First-principles data

PBEsol+DMFT at 600 K predicts that tetragonal RuIr2O6 (P42/mnm) (double counting: following, bands: pbesol, kelvin: 600) has a spectral weight on magnetic ions normalised to the total at the poorer edge of the DMFT energy gap, assigned 0 if there is no gap or a broad band sets it of 0.00 %.
PBEsol+DMFT at 600 K with a fixed double counting gives HfTiMn3Al (R3m) (double counting: fixed, bands: pbesol, kelvin: 600) a spectral weight on magnetic ions normalised to the total at the poorer edge of the DMFT energy gap, assigned 0 if there is no gap or a broad band sets it of 0.00 %.
PBEsol+DMFT at 600 K with a fixed double counting gives YCr2Si2C (P4/mmm) (double counting: fixed, bands: pbesol, kelvin: 600) a spectral weight on magnetic ions normalised to the total at the poorer edge of the DMFT energy gap, assigned 0 if there is no gap or a broad band sets it of 0.00 %.
PBEsol+DMFT at 600 K with a fixed double counting gives La2MgCo4 (Cmmm) (double counting: fixed, kelvin: 600) a spectral weight on magnetic ions normalised to the total at the poorer edge of the DMFT energy gap, assigned 0 if there is no gap or a broad band sets it of 0.00 %.